Q: What does r2SCAN meta-GGA give for SrCuMgF6 (P-31c, no. 163) (remark: has imaginary modes)?
A: The largest imaginary phonon frequency is -80 cm-1, the highest phonon frequency ω_max is 564 cm-1 and the ωLO,max at Γ is 564 cm-1.

Task: estimate the r2SCAN meta-GGA result for AgSb(PO4)2 (P-3, no. 147) (remark: has imaginary modes).
Answer: largest imaginary phonon frequency -44 cm-1 and highest phonon frequency ω_max 1266 cm-1

Q: What does r2SCAN+rVV10 give for Na2Hf(OH)6 (R-3, no. 148) (remark: has imaginary modes)?
A: The largest imaginary phonon frequency is -236 cm-1, the highest phonon frequency ω_max is 3802 cm-1 and the ωLO,max at Γ is 3802 cm-1.

Task: estimate the r2SCAN meta-GGA result for Nb4Zn2C (Fd-3m, no. 227) (remark: has imaginary modes).
Answer: largest imaginary phonon frequency -18 cm-1 and highest phonon frequency ω_max 595 cm-1

Task: estimate the r2SCAN meta-GGA result for tetragonal double perovskite Sr2CaWO6 (remark: has imaginary modes).
Answer: largest imaginary phonon frequency -85 cm-1 and highest phonon frequency ω_max 838 cm-1

Q: What does r2SCAN+rVV10 give for Sn2GeF8 (C2/m, no. 12) (remark: has imaginary modes)?
A: The largest imaginary phonon frequency is -38 cm-1, the highest phonon frequency ω_max is 647 cm-1 and the ωLO,max at Γ is 647 cm-1.

Q: What does r2SCAN+rVV10 give for GaSe2 (P-1, no. 2) (remark: has imaginary modes)?
A: The largest imaginary phonon frequency is -18 cm-1 and the highest phonon frequency ω_max is 316 cm-1.

Q: What does r2SCAN meta-GGA give for MnP-type IrSi (Pnma) (remark: has imaginary modes)?
A: The largest imaginary phonon frequency is -30 cm-1 and the highest phonon frequency ω_max is 455 cm-1.

Task: estimate the r2SCAN meta-GGA result for Cs2CdFe(CN)6 (Fm-3m, no. 225) (remark: has imaginary modes).
Answer: largest imaginary phonon frequency -57 cm-1 and highest phonon frequency ω_max 2195 cm-1

Q: What does r2SCAN meta-GGA give for Ba5Er2Al2ZrO13 (P63/mmc, no. 194) (remark: has imaginary modes)?
A: The largest imaginary phonon frequency is -111 cm-1 and the highest phonon frequency ω_max is 1017 cm-1.

Task: estimate the r2SCAN meta-GGA result for Cs2KYF6 (Fm-3m, no. 225) (remark: has imaginary modes).
Answer: largest imaginary phonon frequency -47 cm-1 and highest phonon frequency ω_max 488 cm-1

Q: What does r2SCAN meta-GGA give for CuAs3O8 (C2/m, no. 12) (remark: has imaginary modes)?
A: The largest imaginary phonon frequency is -66 cm-1.